[WC] Ga2Te3 (I41md): cell volume V (20 atoms) = 689.5 Å³
[PBEsol] iron molybdenum boride FeMo3B4 (Pm, monoclinic): cell volume V (8 atoms) = 77.43 Å³
[PET-OMat-S (machine-learned potential)] intermetallic In3Sn (Cm, monoclinic): cell volume V (Z = 2) = 249.1 Å³
[rVV10] Ge2TeSe4S2 (C2, monoclinic): cell volume V = 442.5 Å³, number of atoms in the cell = 18
[PET-OMat-S (machine-learned potential)] intermetallic Ta3PdZn2 (P4/mmm, tetragonal): cell volume V (Z = 1) = 97.17 Å³
[r2SCAN+rVV10] YSi2NbO8 (I-4): cell volume V (Z = 2) = 237.7 Å³
[SevenNet-0 (machine-learned potential)] strontium bismuth fluoride Sr2BiF2 (I4/mmm, tetragonal): cell volume V = 243.9 Å³, number of formula units Z = 2
[HSE12] lanthanum cobalt nickel phosphide LaCoNiP2 (I-4m2, tetragonal) (remark: doubtful: it relaxed to a cell whose proportions differ from the given one's by over 8%): cell volume V = 160.5 Å³, number of formula units Z = 2
[PET-OMat-S (machine-learned potential)] intermetallic Sc4CoAg3 (P4/mmm, tetragonal): cell volume V = 152.1 Å³, number of formula units Z = 1
[PBE] yttrium gallium aluminum nitride YGaAl2N4 (P-42m, tetragonal): cell volume V = 101.9 Å³, number of atoms in the cell = 8, volume per atom = 12.73 Å³
[r2SCAN] InB3N4 (Pm, monoclinic): cell volume V = 69.55 Å³, number of formula units Z = 1
[r2SCAN] α-Bi2O2(SeO3): cell volume V = 1036 Å³, number of formula units Z = 8
[HSE06] intermetallic Ag2In3Sn3 (C222, orthorhombic): cell volume V = 390.1 Å³, number of atoms in the cell = 16
[r2SCAN] manganese silicide Mn3Si (Fm-3m, cubic): cell volume V (16 atoms) = 180.5 Å³, volume per atom = 11.28 Å³
[MACE-MPA-0 (machine-learned potential)] strontium boride SrB6 (Pm-3m, cubic): cell volume V (7 atoms) = 73.00 Å³
[HSE12s+SOC] hafnium sulfide Hf2S (P63/mmc, hexagonal): cell volume V = 116.2 Å³, number of atoms in the cell = 6
[r2SCAN] intermetallic Pt7Cu2 (P-31m, trigonal): cell volume V (9 atoms) = 131.1 Å³, volume per atom = 14.57 Å³
[r2SCAN+rVV10] nickel boride Ni2B (I4/mcm, tetragonal): cell volume V (Z = 4) = 101.6 Å³, volume per atom = 8.470 Å³
[r2SCAN] H-phase Ti2CS: cell volume V = 99.68 Å³, number of atoms in the cell = 8
[r2SCAN] Na2LaSbSe4 (P2/m, monoclinic): cell volume V (Z = 1) = 216.9 Å³
[HSE06] B3O3N (R32, rhombohedral): cell volume V (hexagonal axes) = 209.6 Å³, number of formula units Z = 3, volume per atom = 9.980 Å³
[MACE-MPA-0 (machine-learned potential)] intermetallic Mn3CoGa4 (P4/mmm, tetragonal): cell volume V = 106.9 Å³, number of formula units Z = 1, volume per atom = 13.36 Å³
[SevenNet-l3i5 (machine-learned potential)] Sr2Ta2O7 (Cmcm): cell volume V (Z = 4) = 635.2 Å³, volume per atom = 14.44 Å³
[SevenNet-l3i5 (machine-learned potential)] intermetallic Ca2Co2Cu (Immm, orthorhombic) (remark: doubtful: it relaxed to a cell whose proportions differ from the given one's by over 8%): cell volume V = 189.6 Å³, number of formula units Z = 2
[r2SCAN] intermetallic CeRh3 (Pm-3m, cubic): cell volume V = 65.52 Å³, number of formula units Z = 1
[r2SCAN+D3(BJ)] Ca3MgIn4 (P4/mmm): cell volume V = 209.2 Å³, number of atoms in the cell = 8
[r2SCAN] cadmium neptunium oxide CdNpO4 (Cmmm, orthorhombic): cell volume V = 168.5 Å³, number of formula units Z = 2, volume per atom = 14.04 Å³
[vdW-DF-C09] InGa3PAs3 (Pmm2, orthorhombic): cell volume V = 190.7 Å³, number of atoms in the cell = 8, volume per atom = 23.83 Å³
[r2SCAN+rVV10] W4Te3Se9 (P1): cell volume V = 351.2 Å³, number of formula units Z = 1
[r2SCAN] Al2S2Se (I41md, tetragonal): cell volume V = 489.3 Å³, number of formula units Z = 4, volume per atom = 24.46 Å³
[PBE] GaAl2BN4 (Pm, monoclinic): cell volume V (8 atoms) = 77.78 Å³, volume per atom = 9.722 Å³
[PET-MAD-S 1.6+D3(BJ) (machine-learned potential)] BiSF (P3m1, trigonal): cell volume V = 61.23 Å³, number of atoms in the cell = 3